crystal; space group; experiment; functional; result
monoclinic Mg₂B₂O₅; P2₁/c; refractive index 1.639 (suanite, at 589 nm, biaxial crystal); r2SCAN shifted to the HSE06 gap; "n(0) 1.61; high-frequency relative permittivity 2.61; n at 589 nm 1.63; optical anisotropy Δn in the long-wavelength limit 0.062; birefringence value (Δn) at λ = 589 nm 0.064; reciprocal dispersive power 80"
monoclinic TiInCs₂I₆; C2/m; -; r2SCAN+U+rVV10 shifted to the HSE06 gap; "n(0) 2.24; high-frequency relative permittivity 5.01; n at 589 nm 2.18; optical anisotropy Δn in the long-wavelength limit 0.085; birefringence value (Δn) at λ = 589 nm 0.407; direct absorption onset at α = 1 μm⁻¹ 1.77 eV"
monoclinic Fe₂PdP₄O₁₄; P2₁/c; -; r2SCAN+U shifted to the HSE06 gap; "n(0) 1.74; high-frequency relative permittivity 3.03; n at 589 nm 1.79; optical anisotropy Δn in the long-wavelength limit 0.039; birefringence value (Δn) at λ = 589 nm 0.043; reciprocal dispersive power 21"
Sr6MgRu2O12; C2/m; -; r2SCAN shifted to the HSE06 gap; "n(0) 2.24; high-frequency relative permittivity 5.03; n at 589 nm 2.48; optical anisotropy Δn in the long-wavelength limit 0.128; birefringence value (Δn) at λ = 589 nm 0.284; direct absorption onset at α = 1 μm⁻¹ 2.66 eV"
orthorhombic Bi₃CsSe₅; Pnma; -; r2SCAN shifted to the HSE06 gap + spin-orbit coupling; "n(0) 3.69; high-frequency relative permittivity 13.6; n at 589 nm 4.51; optical anisotropy Δn in the long-wavelength limit 0.640; birefringence value (Δn) at λ = 589 nm 0.573; direct absorption onset at α = 1 μm⁻¹ 1.04 eV"
tetragonal CaFr₂Br₄; I4/mmm; -; r2SCAN+rVV10 shifted to the HSE06 gap; "n(0) 1.71; high-frequency relative permittivity 2.91; n at 589 nm 1.74; optical anisotropy Δn in the long-wavelength limit 0.007; birefringence value (Δn) at λ = 589 nm 0.007; reciprocal dispersive power 36"
cubic ordered In₁.₅Al₀.₅F₃; Fm3̄m; -; r2SCAN shifted to the HSE06 gap; "n(0) 1.97; high-frequency relative permittivity 3.89; n at 589 nm 2.09; reciprocal dispersive power 11; direct absorption onset at α = 1 μm⁻¹ 3.32 eV; calculated E_onset − E_g 0.31 eV"
monoclinic HfSrF₆; P2₁/c; -; r2SCAN shifted to the HSE06 gap; "n(0) 1.46; high-frequency relative permittivity 2.13; n at 589 nm 1.47; optical anisotropy Δn in the long-wavelength limit 0.005; birefringence value (Δn) at λ = 589 nm 0.005; reciprocal dispersive power 95"
monoclinic TbCeK₂Te₄; P2/m; -; r2SCAN+rVV10 shifted to the HSE06 gap; "n(0) 2.36; high-frequency relative permittivity 5.56; n at 589 nm 2.54; optical anisotropy Δn in the long-wavelength limit 0.149; birefringence value (Δn) at λ = 589 nm 0.224; direct absorption onset at α = 1 μm⁻¹ 3.05 eV"
B2 KI; -; KI (Fm-3m): refractive index 1.63 (infrared optical material), electronic permittivity 2.59; r2SCAN+rVV10 shifted to the HSE06 gap; "n(0) 1.82; high-frequency relative permittivity 3.32; n at 589 nm 1.87; reciprocal dispersive power 27; direct absorption onset at α = 1 μm⁻¹ 4.97 eV; calculated E_onset − E_g 0.55 eV"
RbNpI2Br6; P-1; -; r2SCAN+rVV10 shifted to the HSE06 gap; "n(0) 2.29; high-frequency relative permittivity 5.26; n at 589 nm 2.51; optical anisotropy Δn in the long-wavelength limit 0.502; birefringence value (Δn) at λ = 589 nm 1.364; direct absorption onset at α = 1 μm⁻¹ 1.15 eV"
orthorhombic RhScO₃; Pnma; -; r2SCAN shifted to the HSE06 gap; "n(0) 2.60; high-frequency relative permittivity 6.78; n at 589 nm 2.78; optical anisotropy Δn in the long-wavelength limit 0.101; birefringence value (Δn) at λ = 589 nm 0.115; reciprocal dispersive power 11"
Cs3Br2F; Cmcm; -; r2SCAN+rVV10 shifted to the HSE06 gap; "n(0) 1.63; high-frequency relative permittivity 2.66; n at 589 nm 1.65; optical anisotropy Δn in the long-wavelength limit 0.002; birefringence value (Δn) at λ = 589 nm 0.001; reciprocal dispersive power 41"
TlPb2LaSe4; P2/m; -; r2SCAN+rVV10 shifted to the HSE06 gap; "n(0) 3.30; high-frequency relative permittivity 10.9; n at 589 nm 3.95; optical anisotropy Δn in the long-wavelength limit 0.055; birefringence value (Δn) at λ = 589 nm 0.081; direct absorption onset at α = 1 μm⁻¹ 1.48 eV"
monoclinic C₈H₂₂I₆N₂Pb; P2₁/c; -; r2SCAN shifted to the HSE06 gap + spin-orbit coupling; "n(0) 2.01; high-frequency relative permittivity 4.02; n at 589 nm 2.19; optical anisotropy Δn in the long-wavelength limit 0.108; birefringence value (Δn) at λ = 589 nm 0.096; direct absorption onset at α = 1 μm⁻¹ 2.06 eV"
Fr2TlLuF6; Fm-3m; -; r2SCAN shifted to the HSE06 gap + spin-orbit coupling; "n(0) 1.63; high-frequency relative permittivity 2.67; n at 589 nm 1.65; reciprocal dispersive power 45; direct absorption onset at α = 1 μm⁻¹ 5.81 eV; calculated E_onset − E_g 0.19 eV"